Simulation summary

Al2NdGe2 (space group P-3m1), (11-20) slab, slab thickness = 4.2 Å | DFT-PBEsol (remark: doubtful) | density of states within about 0.2 eV of the Fermi energy 1.426 states/eV per atom